Calculated properties

According to r2SCAN, CaGaTeO6 [P-31c] has a log moment slope with log volume of 0.09 and a hydrostatic bulk modulus of 96.3 GPa. According to r2SCAN, Tm2Cr2C3 [C2/m] (remark: 4f moments left out) has a log moment slope with log volume of 4.78 and a hydrostatic bulk modulus of 163 GPa.